r²SCAN+rVV10 run on orthorhombic LaY4Se6 (Cmcm) finished: states at the Fermi level = 0.33 per eV per atom
r²SCAN+U run on NiPtF6 (P-31c) finished: site moments (Ni) = 1.74 μB